Calculated properties

Within r²SCAN, Tl8B2Se6BrCl (#160) is found to have a mean atomic volume of 30.9 Å^3/atom.
Within r²SCAN, MoBa2Li2O6 (#166) is found to have a mean atomic volume of 13.3 Å^3/atom.